DFT results

compound, space group, system, functional, remark, result, measured
CuAu-ordered CuInTe₂, -, n-type carriers, HSE06+SOC, -, 900 K Seebeck coefficient when doped to 1e+18 carriers per cubic centimeter -388 μV K⁻¹; 900 K Seebeck coefficient when doped to 1e+19 carriers per cubic centimeter -300 μV K⁻¹; 900 K Seebeck coefficient when doped to 1e+20 carriers per cubic centimeter -137 μV K⁻¹, -
Ti₆CoBi₂, "P6̄2m, No. 189", -, r²SCAN, -, "unscreened plasma frequency 0.91 eV; v_F,rms 1.10 ×10⁵ m/s; ρ_0λ product 71.6 ×10⁻¹⁶ Ω m²; ħω_p,min 0.73 eV; maximum plasma frequency 1.19 eV; resistivity–mean free path product along the best axis 44.2 ×10⁻¹⁶ Ω m²", -
BaRh3B2, P6/mmm, -, r2SCAN+SOC, -, volume 14.1 A^3/atom, -
Li₂FeV(PO₄)₂(OH)₂, "P1̄, No. 2", -, r2SCAN+U, -, average Bader charge of Li 0.91 e; average Bader charge of Fe 2.05 e; average Bader charge of V 2.04 e; average Bader charge of H 0.61 e; average Bader charge of P 3.88 e; average Bader charge of O -1.49 e, -
Cu₂HfTe₃, "C2/m, No. 12", "point defect V_Hf, Δμ at the growth limit of lowest defect ΔH_f", r2SCAN with HSE06 band edges, further charges may be stable, energy of formation for net charge 0 with the electron chemical potential at the VBM 1.31 eV; energy of formation for net charge -1 with the electron chemical potential at the VBM 1.50 eV; energy of formation for net charge -3 with the electron chemical potential at the VBM 2.27 eV; energy of formation for net charge -4 with the electron chemical potential at the VBM 3.46 eV, -
NaCeO(PO₄), "C2/c, No. 15", -, r2SCAN shifted to the HSE06 gap, -, refractive index nearly perpendicular to (100) at a wavelength of 589 nm 1.73; refractive index along the b axis at 589 nm 1.76; refractive index at 589 nm at 6° to the c axis 1.94, -
NbWCo6, P-6m2, -, GGA-PBEsol, -, a-axis length 5.070 Å; cell parameter along the c axis 4.066 Å, -
Ni₂IrGe, "P4/mmm, No. 123", -, r²SCAN, -, imaginary part of the interband dielectric function at 0.5 eV 55; imaginary part of the interband dielectric function at 0.75 eV 45; imaginary part of the interband dielectric function at 1 eV 64; imaginary part of the interband dielectric function at 1.25 eV 47; imaginary part of the interband dielectric function at 1.5 eV 36; imaginary part of the interband dielectric function at 2 eV 33, -
Ba4BiTeSBr, I-4m2, -, r2SCAN+SOC, -, theoretical band gap E_g 0.42 eV, -
La4PdIn, C2/c, -, r²SCAN, -, bulk resistivity times mean free path along the axis where the product is largest 35.4 ×10⁻¹⁶ Ω m², -
TaN, "I4₁md, No. 109", -, HSE, -, theoretical band gap E_g 1.01 eV, "TaN (ε, hexagonal, P-62m): band gap 0 eV (a metal, no gap)"
B19 VPt, -, "point defect Vac_V⁰, vanadium-rich environment", r²SCAN, -, unrelaxed defect formation energy 2.77 eV; ΔM_net 1.7 μ_B, -
Cs₄Np₃Si₄O₁₇, "C2/m, No. 12", -, r2SCAN+U, -, NN Si–O separation 1.62 Å; NN Np–O separation 2.00 Å; NN Cs–O separation 3.00 Å, -
Li₂CeBr₆, "P3̄1m, No. 162", -, HSE, -, theoretical band gap E_g 2.58 eV, -
BPS₄ (001), "I222, No. 23", "top layer 2 S, then BP, from the bulk band edges", r2SCAN+rVV10, -, conduction band minimum below the vacuum level 3.86 eV, -
SrAl₃Ge₃, "R3̄, No. 148", -, r²SCAN, -, bulk modulus B 48 GPa, -
LaCoRhP₂, "I4̄m2, No. 119", -, r²SCAN, -, NN Co–P separation 2.29 Å; NN Rh–P separation 2.29 Å; NN La–P separation 3.19 Å, -
In₃Al₄P₄Sb₃, "R3m, No. 160", -, GGA-PBEsol, -, DOS within ~0.4 eV of E_F 0.143 states/eV per atom, -
C22H28CuN2O10, P-1, -, r2SCAN+rVV10, -, electron effective mass along a 9.9 m_0, -
Pd₃Sb₂Sn₃, "R3̄m, No. 166", -, PET-OMAD-S (machine-learned potential), -, heat of formation -0.10 eV/atom, -
KNaSe, "P4/nmm, No. 129", -, GAM, -, bulk modulus B 19 GPa, -
MnFe₂Ni₃ (100), "C2/m, No. 12", 11.1 Å thick film, PBEsol+DMFT, -, theoretical band gap E_g 0.00 eV, -
Hf3BN, R3m, -, GGA-PBEsol, -, "C44 38.85 GPa; polarization-averaged intraband plasma energy 3.162 eV; ħω_p,ab 3.245 eV; c-axis unscreened plasma energy 2.990 eV; product of resistivity and electron mean free path, averaged over directions 17.86 10⁻¹⁶ Ω m²; ρ_0λ within the basal plane 17.21 10⁻¹⁶ Ω m²", -
Hf2CSe, P63/mmc, -, r²SCAN, -, "r.m.s. velocity on the Fermi surface 6.46 10⁵ m/s; a-axis plasma energy ħω_p 3.46 eV; ω_p (E ∥ b) 3.46 eV; ω_p,c 2.65 eV", -